Na2Sb4O7 (space group C2/c), Sn on Sb's site, site 8f at 0.14 0.25 0.68
functional: r2SCAN with HSE06 band edges
unpaired electrons (charge +1): 0.00
unpaired electrons (charge 0): 1
unpaired electrons (charge -1): 0.00

BiGaTeO6 (space group P312), N dopant on an O site (N_O)
functional: r2SCAN with HSE06 band edges
remark: further charges may be stable
unpaired electrons (charge 0): 1
unpaired electrons (charge -1): 0.00